Compound  Space group  System  Method  Remark  Result
ZnKB3O6  P-1  electrons in the conduction band  r²SCAN + SOC  -  largest ratio of power factor to scattering time at room temperature 3.2 ×10¹⁰ W/(m K² s); largest ratio of power factor to scattering time at 600 K 9.0 ×10¹⁰ W/(m K² s); largest ratio of power factor to scattering time at 900 K 16 ×10¹⁰ W/(m K² s)
praseodymium magnesium germanide (Pr4Mg5Ge6)  Cmc2_1  -  hybrid DFT (HSE06)  4f levels left out  theoretical bandgap 0.00 eV
AlPS4  P-42c  -  hybrid DFT (HSE06)  -  theoretical bandgap 3.73 eV
1T-VS2  -  -  r²SCAN+rVV10  -  NN V–S separation 2.36 Å